We ran r2SCAN on Na2LuAgO3 (sodium lutetium silver oxide) [P4/mmm, #123] and found that its density is 6.74 g/cm³ and its cohesive energy is 4.60 eV/atom.
When CuTl2 intermetallic [Fm-3m, #225] is calculated with r2SCAN, the density is 11.15 g/cm³, the cohesive energy is 2.48 eV/atom and the states at Fermi level is 0.366 per eV per atom.
When Sc6OsSi (scandium osmium silicide) [Pm-3, #200] is calculated with r2SCAN, the net magnetic moment is 0.50 μB/atom.
We ran r²SCAN with the coupling to phonons on B2 TiOs and found that its Sommerfeld coefficient γ in r2SCAN is 0.84 mJ/(mol K²).
We ran HSE06 on Cs3OCl [Cmcm, #63] and found that its calculated band gap is 2.25 eV.
We ran r2SCAN on Ag11Sb (silver antimonide) [R-3m, #166] and found that its volume is 18.0 Å³/atom.
When KSbS2 [C2/c, #15] is calculated with r2SCAN, the density is 3.12 g/cm³. Experiment gives it a density of 3.26 g/cm³ (monoclinic, X-ray density).
We ran HSE06 on AlP (aluminum phosphide) [Aem2, #39] and found that its formation energy is -0.65 eV/atom. Experimentally, AlP (zinc blende, F-43m) has a formation enthalpy of -167 kJ/mol (298 K).